* MoB2P4 (space group R3m): r2SCAN unit cell volume (hexagonal axes, 21 atoms) 285.8 Å³
* CuAu-ordered InGaP2 (space group P-4m2): PBE unit-cell volume 94.16 Å³, number of formula units Z 1
* ZrTa2B (space group C2/m): PBEsol conventional cell volume (8 atoms) 132.4 Å³
* Ga3AlP2Bi2 (space group R3m): SG4 cell volume V (hexagonal axes) 610.6 Å³, number of atoms in the cell 24
* hexagonal ZnS: r2SCAN unit cell volume 78.35 Å³, number of atoms in the cell 4, volume per atom 19.59 Å³
* MgZn5O6 (space group P31m): LDA cell volume V (12 atoms) 135.9 Å³
* Hf3NbC2N2 (space group P-6m2): HSE06 unit-cell volume 93.90 Å³, number of formula units Z 1, volume per atom 11.74 Å³
* AgSe2O5 (space group C2/c): rVV10 unit cell volume 493.3 Å³, number of atoms in the cell 32
* KNbO3 (space group Pm-3m): r2SCAN volume of the unit cell 63.80 Å³, number of formula units Z 1
* BaCdO2 (space group I-42d): PBE volume of the unit cell 309.1 Å³, number of formula units Z 4
* PdAu4Sn (space group P-1): PET-OMat-S (machine-learned potential) volume of the conventional unit cell 110.0 Å³, number of atoms in the cell 6
* BC8 Ge: PBEsol cell volume V (16 atoms) 333.8 Å³